At the r²SCAN with HSE06 band edges level, a carbon-on-phosphorus substitution in SrLi4P2 in R-3m, no. 166 shows a zero phonon line (hole capture at charge -1) of 0.97 eV, a relaxation energy (hole capture at charge -1) of 0.43 eV, a mean phonon energy (hole capture at charge -1) of 38 meV, a lower bound on the Huang Rhys factor (hole capture at charge -1) of 11.4, a classical barrier to nonradiative capture (hole capture at charge -1) of 0.18 eV and an emission peak if radiative (hole capture at charge -1) of 0.55 eV.

According to r²SCAN with HSE06 band edges, a sodium-on-calcium substitution in Ca4P6O19 in P-1, no. 2 (site 2i at 0.19 0.01 0.63) (remark: further charges may be stable) has an emission width at 300 K (electron capture at charge 0) of 0.98 eV.

According to TPSS, CoAsS in Pmn21, no. 31 has a density of states within about 0.2 eV of the Fermi level of 0.069 states/eV per atom.

According to r²SCAN, a-Ca30La44Ti26 (remark: a learned potential made the glass; the alloy has partly unmixed; not converged) has a thermopower at 300 K of 0.2 μV/K.